{"formula": "junction between In₀.₀₆₂₅Al₀.₅₆₂₅Ga₀.₃₇₅N and Al₀.₈₇₅Ga₀.₁₂₅N grown on GaN(0001)", "xc": "HSE06+SOC", "electron barrier from the first layer into the second [eV]": 0.660, "theoretical first layer's gap [eV]": 3.946, "theoretical second layer's gap [eV]": 4.799}
{"formula": "B4 Mg1 Ru1", "sg": "Pbam, no. 55", "xc": "r2SCAN", "electrons per atom (filled shells, Ru 4d)": 7.1, "band centre from the Fermi level (filled shells, Ru 4d) [eV]": -3.49, "electrons per atom (filled shells, B 2p)": 2.7, "band centre from the Fermi level (filled shells, B 2p) [eV]": -4.79}
{"formula": "molybdenite (MoS₂)", "sg": "P6₃/mmc, no. 194", "case": "Alᵢ center", "xc": "r²SCAN+rVV10 with HSE06 band edges", "remark": "further charges may be stable", "transition level above valence band (+3/+2) [eV]": 0.14, "transition level below conduction band (+3/+2) [eV]": 1.34, "transition level above valence band (+2/+1) [eV]": 0.46, "transition level below conduction band (+2/+1) [eV]": 1.02, "transition level above valence band (+1/0) [eV]": 1.38, "transition level below conduction band (+1/0) [eV]": 0.09}
{"formula": "Ba1 Se8 V6", "sg": "R3̄, no. 148", "xc": "r²SCAN+SOC", "magnetic anisotropy constant [MJ/m³]": 0.41, "magnetic anisotropy energy [meV per magnetic atom]": 0.14}
{"formula": "Ca1 O4 Yb2", "sg": "Pnma, no. 62", "xc": "HSE06", "electronic permittivity": 3.80, "refractive index": 1.95, "birefringence": 0.050, "reflectance below the gap": 0.103, "electronic polarisability [Å³ per formula unit]": 10.7}
{"formula": "Nb2 S8 Sn1 Ti1", "sg": "Cm, no. 8", "case": "two-dimensional crystal, number of layers: 1", "xc": "rVV10", "cleavage energy [J/m2]": 0.4}
{"formula": "NaLa2GaS5", "sg": "Cmc21", "xc": "r2SCAN", "theoretical least direct gap [eV]": 1.73}
{"formula": "NaCuAlF6", "sg": "P-31c", "xc": "r2SCAN", "electron mass (in the ab plane) [m_e]": 23}
{"formula": "Mg3RhPt2", "sg": "P-3m1", "xc": "r2SCAN", "states at the Fermi level per eV per atom of its element (Rh 4d)": 0.25, "states at the Fermi level per eV per atom of its element (Pt 5d)": 0.083}
{"formula": "Cl2 Fe2 Mg1 Mo2 O8", "sg": "C2/m, no. 12", "xc": "r²SCAN+U", "mean Bader charge (Mg) [e]": 1.76, "mean Bader charge (Fe) [e]": 1.52, "mean Bader charge (Mo) [e]": 2.80, "mean Bader charge (O) [e]": -1.11, "mean Bader charge (Cl) [e]": -0.78}
{"formula": "TiCuAs2", "sg": "P4/nmm", "xc": "r2SCAN", "electrons per atom (filled shells, As 4p)": 3.7, "band centre from the Fermi level (filled shells, As 4p) [eV]": -4.49}
{"formula": "VMo2B4", "sg": "Immm", "xc": "r2SCAN", "mean Bader charge (V) [e]": 1.33, "mean Bader charge (Mo) [e]": 0.71, "mean Bader charge (B) [e]": -0.69}
{"formula": "Cu1 F6 K1 Ru1", "sg": "C2, no. 5", "xc": "r2SCAN", "site moments (Cu) [μB]": 0.64, "site moments (Ru) [μB]": 0.74}
{"formula": "Ba1 Cs2 F7 Na2", "sg": "C2/m, no. 12", "xc": "r2SCAN", "mean Bader basin volume (Cs) [Å³]": 35.2, "mean Bader basin volume (Na) [Å³]": 7.6, "mean Bader basin volume (Ba) [Å³]": 22.8, "mean Bader basin volume (F) [Å³]": 15.6}
{"formula": "Cl1 In1 S1", "sg": "P2₁/c, no. 14", "xc": "r²SCAN+rVV10", "energy above hull [meV/atom]": 0.0, "cohesive energy [eV/atom]": 3.43, "density [g/cm³]": 4.12}
{"formula": "Hg2Mg4S3Se3", "sg": "P3m1", "xc": "r²SCANh", "theoretical smallest direct gap [eV]": 1.801}
{"formula": "Te4 Ti1 V1", "sg": "C2/m, no. 12", "xc": "r²SCAN+rVV10", "layer thickness between outermost nuclei [Å]": 3.47, "layer spacing in the crystal [Å]": 6.60, "shortest contact between layers [Å]": 3.84}
{"formula": "crystalline Hf₃WN₄ on a-Al₂O₃", "xc": "r2SCAN", "remark": "a learned potential made the glass", "work function of the parted electrode [eV]": 4.350, "unrelaxed work of separation [J/m²]": 1.078}
{"formula": "Ba3Al3P5", "sg": "R-3c", "xc": "r²SCAN+rVV10", "mean electron effective mass [m_e]": 2.10}
{"formula": "MnCoRhAl", "sg": "F-43m", "xc": "r²SCAN+SOC", "orbital moments (spins along [1 −1 1], Co) [μB]": 0.040, "orbital moments (spins along [1 −1 1], Al) [μB]": -0.002, "orbital moments (spins along [110], Co) [μB]": 0.037}
{"formula": "Al1 Cu1 Hg2 Te4", "sg": "Pmn2₁, no. 31", "xc": "r²SCAN+rVV10 and r²SCAN", "remark": "signs depend on the cell's orientation", "piezoelectric stress coefficient (e15) [C/m²]": 0.09, "piezoelectric stress coefficient (e24) [C/m²]": 0.07, "piezoelectric stress coefficient (e31) [C/m²]": 0.15, "piezoelectric stress coefficient (e32) [C/m²]": 0.15, "piezoelectric stress coefficient (e33) [C/m²]": -0.09}
{"formula": "La2MgPtO6", "sg": "P21/c", "xc": "r2SCAN", "lattice thermal conductivity in its best direction at 300 K by the Boltzmann equation in r2SCAN [W/(m K)]": 5.52}
{"formula": "PdAs2S4", "sg": "P-3m1", "xc": "r²SCAN+rVV10", "volume [Å³/atom]": 19}
{"formula": "HfTiCu2", "sg": "Pmmn", "xc": "r2SCAN", "resistivity times mean free path along worst axis [×10⁻¹⁶ Ω m²]": 19.4, "spin polarisation of current [%]": -12}
{"formula": "lithium nitride (101̄0)/aluminum antimonide (110) interface", "xc": "r²SCAN+rVV10 with HSE06 band edges", "valence offset (film less substrate) [eV]": 0.46, "conduction offset (film less substrate) [eV]": 0.92}
{"formula": "Ge1 Li8 O8 Sn1", "sg": "Amm2, no. 38", "case": "shear strain of +4.5% between the [010] and [001] directions", "xc": "PBEsol+D3(BJ)", "mean electron effective mass [m_e]": 0.58}
{"formula": "Fm-3m Pd(111) on P-3m1 La2O2Se(0001)", "xc": "r²SCAN+rVV10 with HSE06 band edges", "remark": "this method failed a lab check: a barrier's change between two metals on one substrate", "electron barrier [eV]": 2.08, "hole barrier [eV]": 1.18}
{"formula": "Cu4 Mg1 Sc1 Zn2", "sg": "P4/mmm, no. 123", "xc": "r2SCAN", "plasma frequency [eV]": 5.87, "rms Fermi velocity [×10⁵ m/s]": 6.94, "resistivity times mean free path [×10⁻¹⁶ Ω m²]": 10.3, "lowest plasma frequency [eV]": 5.79, "highest plasma frequency [eV]": 5.91, "resistivity times mean free path along best axis [×10⁻¹⁶ Ω m²]": 10.3}
{"formula": "O4 Ta1 Ti1", "sg": "P2₁/c, no. 14", "xc": "r²SCAN+U, quasi-harmonic to first order", "mean linear thermal expansion at 300 K by r2SCAN+U [10⁻⁶/K]": 3.7, "mean linear thermal expansion from 300 to 1000 K by r2SCAN+U [10⁻⁶/K]": 4.8, "mean Grüneisen parameter at 300 K by r2SCAN+U": 0.91, "thermal pressure coefficient at 300 K by r2SCAN+U [MPa/K]": 2.48}
{"formula": "zinc-blende GeSi", "sg": "F-43m", "case": "La on Si's site", "xc": "r²SCAN with HSE06 band edges", "unpaired electrons (charge +1)": 0.00, "unpaired electrons (charge 0)": 1, "unpaired electrons (charge -1)": 0.00}
{"formula": "Ag2ZnSiTe4", "sg": "I-4", "case": "Si on Zn's site, in the growth that favours it most", "xc": "r²SCAN+rVV10 with HSE06 band edges", "remark": "further charges may be stable", "formation energy with Fermi level at valence band top (charge +2) [eV]": 0.35, "formation energy with Fermi level at valence band top (charge +1) [eV]": 1.04, "formation energy with Fermi level at valence band top (charge 0) [eV]": 1.43, "formation energy with Fermi level at valence band top (charge -1) [eV]": 2.98, "formation energy with Fermi level at valence band top (charge -2) [eV]": 4.48}
{"formula": "Al1 Sc1 Se3", "sg": "Ama2, no. 40", "xc": "r²SCAN+rVV10 and r²SCAN", "mean longitudinal polar phonon [meV]": 38}